Computed values

crystal & symmetry & system & functional & remark & result \\
\hline
Pt$_5$BiSe$_3$ & Pc, No. 7 & - & r2SCAN & - & formation energy from the elements -0.29 eV atom⁻¹ \\
Cs2U(PO4)2 & P-3m1 & - & r²SCAN+U shifted to the HSE06 gap & - & ordinary refractive index at 589 nm 1.62; refractive index n in the crystallographic c direction at λ = 589 nm 1.61 \\
Sn$_2$AuNi$_2$ & P3m1, No. 156 & at 12 GPa & PBEsol & - & lowest ω$_{opt}$(Γ) (< 0 if imaginary) 87.37 cm-1 \\
AlSc$_3$C & Cmmm, No. 65 & - & optB86b-vdW & - & D(E) averaged from about 0.2 eV below to about 0.2 eV above E$_F$ 0.612 states/eV per atom \\
rhombohedral AlF$_3$ (01-12)/SiO$_2$ (100) [I-42d] heterojunction, lattice match 2 & - & - & r²SCAN+rVV10 with HSE06 band edges & - & VBO (film − the substrate) -1.91 eV; CBO (film − the substrate) 1.01 eV \\
Nb$_2$TaSi$_2$ & P4/mbm, No. 127 & +1.6% biaxial strain in the (110) plane, other dimensions held & PBEsol & - & D(E) averaged from about 0.2 eV below to about 0.2 eV above E$_F$ 0.627 states/eV per atom; strain energy per atom 10.94 meV atom⁻¹; mean in-plane normal stress in the tension-positive convention 7.245 GPa \\
ordered In$_{0.125}$Ga$_{0.875}$N & Cm, No. 8 & - & r2SCAN & - & CBM shift per unit temperature at room temperature excluding lattice expansion -0.13 meV/K; fixed-lattice zero-point renormalisation of the conduction band edge -74 meV; fixed-lattice ΔE$_{CBM}$(300 K) -96 meV \\
Al$_2$Ni$_2$VTa & P-4m2, No. 115 & - & MACE-MPA-0 (machine-learned potential) & without LO-TO splitting & highest Γ-point phonon frequency 292 cm-1 \\